Computed values

formula, symmetry, theory, shear modulus [GPa], Young's modulus [GPa], Poisson ratio, mass per unit volume [g/cm3], bulk modulus B [GPa], universal anisotropic index
InZn4Sr2Si3, "P-4m2, no. 115", DFT (r2SCAN), 38.9, 97.5, 0.25, 5.25, 66.0, 0.09